Computed values

Compound; Space group; Method; Result
LiTaO2; P63/mmc; DFT-r2SCAN; "elastic shear modulus 94 GPa; E-modulus 237 GPa"
Pt2Au; P-3m1; DFT-r2SCAN; "elastic shear modulus 44.4 GPa; E-modulus 125 GPa; transverse contraction ratio 0.41; ρ 20.4 g cm⁻³; bulk modulus B 228 GPa; Ranganathan–Ostoja-Starzewski anisotropy index 1.7"